First-principles data

Within DFT-r2SCAN, Ag2MnTi2S6 (P-31m) is found to have an electron band mass of 1.30 m0. Ge32S68 glass was studied in r2SCAN+rVV10 (remark: a learned potential made the glass), where its density equals 2.58 g/cm³.